Simulation summary

[isotropic Eliashberg theory in r2SCAN] HoRu2SiC (space group #63): superconducting transition temperature from isotropic Eliashberg theory = 0.4 K
[isotropic Eliashberg theory in r2SCAN] YZrB4 (space group #191): superconducting transition temperature from isotropic Eliashberg theory = 0.0 K